DFT results

AgV(SO₄)₂(101̄1) (space group No. 148), terminated by a half-occupied layer of VO₂, with O beneath / r2SCAN+U / surface energy 0.54 J/m2
AgSnH₂F₈ (space group No. 2) / r2SCAN+rVV10 / formation energy -1.97 eV/atom